* P-3m1 Ba5Ta4O15(0001) on Pn-3m Cu2O(111): r2SCAN+rVV10 interface separation energy 1.04 J/m^2, shortest film–substrate distance 1.89 Å, interface dipole -2.35 eV
* film of Pt(100) (Fm-3m) on ScS(100) (Fm-3m): r2SCAN+rVV10 interface separation energy 3.32 J/m^2, shortest film–substrate distance 2.49 Å, contact potential difference 3.14 eV
* R3m GeTe(11-20) on P42/nmc HgI2(001): r2SCAN+rVV10 interface separation energy 0.29 J/m^2, shortest film–substrate distance 3.56 Å, interface dipole 0.00 eV
* film of Hf₃Te₂(001) (I4/mmm) on BaHBr(001) (P4/nmm): r2SCAN+rVV10 (remark: this method failed a lab check: work of separation) interface separation energy 0.24 J/m^2
* film of Pd₃Sn(100) (Pm-3m) on ZrS(001) (P4/nmm): r2SCAN+rVV10 interface separation energy 1.99 J/m^2, shortest film–substrate distance 2.34 Å, contact potential difference 1.69 eV
* Fm-3m TaN(100) on Fm-3m ZrO2(111): r2SCAN+rVV10 (remark: this method failed a lab check: work of separation) interface separation energy 1.71 J/m^2
* film of MgO(100) (Fm-3m) on MgBe₂N₂(0001) (P-3m1), lattice match 2: r2SCAN+rVV10 interface separation energy 0.584 J/m^2, shortest film–substrate distance 1.79 Å, interface dipole -1.41 eV
* Ni(001)/LaPO₄(010) (monazite structure) interface: r2SCAN+rVV10 (remark: this method failed a lab check: a work of adhesion's change between two substrates) work of interfacial separation per unit area 0.79 J/m^2, W_adh (upper limit 2 × metal surface energy) 0.79 J/m^2, θc 137 °
* film of GaN(10-10) (P6₃mc) on GdNbO₄(110) (C2/c): r2SCAN+rVV10 interface separation energy 1.53 J/m^2, shortest film–substrate distance 1.88 Å, interface dipole 1.94 eV
* film of MgO(100) (Fm-3m) on SrO(100) (Fm-3m): r2SCAN+rVV10 interface separation energy 0.51 J/m^2, shortest film–substrate distance 2.20 Å, interface dipole 0.82 eV
* film of SrNbO₃(100) (Pnma) on GdScO₃(001) (Pnma): r2SCAN+rVV10 (remark: this method failed a lab check: work of separation) interface separation energy 3.14 J/m^2
* film of CdTe(110) (F-43m) on CaF₂(110) (Fm-3m): r2SCAN+rVV10 interface separation energy 0.252 J/m^2, shortest film–substrate distance 2.35 Å, interface dipole 1.49 eV
* film of CuGaS₂(101) (I-42d) on Ca₂SiO₄(010) (Pnma): r2SCAN+rVV10 interface separation energy 1.40 J/m^2, shortest film–substrate distance 1.87 Å, interface dipole 2.64 eV
* film of MoO₃(100) (Pnma) on WS₂(0001) (P6₃/mmc): r2SCAN+rVV10 interface separation energy 0.261 J/m^2, shortest film–substrate distance 3.04 Å, interface dipole 1.66 eV
* film of AlP(110) (F-43m) on SrS(100) (Fm-3m): r2SCAN+rVV10 interface separation energy 0.467 J/m^2, shortest film–substrate distance 2.35 Å, interface dipole 1.51 eV
* film of ScAs(100) (Fm-3m) on Cu₂S(101) (P4₃2₁2): r2SCAN+rVV10 (remark: this method failed a lab check: work of separation) interface separation energy 1.08 J/m^2